{"compound": "Ba2BiLuO6", "space_group": "R-3, No. 148", "method": "r2SCAN", "electrons per atom (filled shells, Bi 6s)": 0.9, "band centre from the valence band top (filled shells, Bi 6s) [eV]": -8.44, "electrons per atom (filled shells, Bi 6p)": 1.1, "band centre from the valence band top (filled shells, Bi 6p) [eV]": -3.85, "electrons per atom (filled shells, O 2p)": 5.1, "band centre from the valence band top (filled shells, O 2p) [eV]": -1.60}
{"compound": "Ba5S6Sc", "space_group": "C2/m, No. 12", "method": "r2SCAN+rVV10", "interband ε2 (0.5 eV)": 6.4, "interband ε2 (0.75 eV)": 1.4, "interband ε2 (1 eV)": 0.43, "interband ε2 (1.25 eV)": 0.91, "interband ε2 (1.5 eV)": 0.47, "interband ε2 (2 eV)": 0.20}
{"compound": "ScHfC", "space_group": "Pmmn", "method": "r2SCAN", "electrons per atom (filled shells, Sc 3d)": 1.7, "band centre from the Fermi level (filled shells, Sc 3d) [eV]": -1.51, "electrons per atom (filled shells, Hf 5d)": 2.9, "electrons per atom (filled shells, C 2p)": 3.4, "band centre from the Fermi level (filled shells, C 2p) [eV]": -3.06}
{"compound": "GeLi4N6SnSr3", "space_group": "Cm, No. 8", "method": "BEEF-vdW", "remark": "doubtful", "hole mass (harmonic mean over directions) [m_e]": 1.175}
{"compound": "CsO3Pa", "space_group": "Pm-3m, No. 221", "method": "r2SCAN shifted to the HSE06 gap with spin–orbit coupling", "refractive index at long wavelengths": 2.01, "electronic permittivity": 4.04, "refractive index at 589 nm": 2.05, "Abbe number": 35, "onset of direct absorption at 1 per μm [eV]": 4.97, "theoretical onset above band gap [eV]": 0.86}
{"compound": "Cs2H3O8PSe", "space_group": "P2_1/c, No. 14", "method": "HSE06", "theoretical band gap [eV]": 6.5}
{"compound": "AlGe4Hf2", "space_group": "P-4m2, No. 115", "method": "r2SCAN", "energy of formation [eV/atom]": -0.4}
{"compound": "GaPtRhZr", "space_group": "I-4m2, No. 119", "method": "r2SCAN", "wavelength (dip in reflectance) [nm]": 420, "reflectance (dip in reflectance) [%]": 50}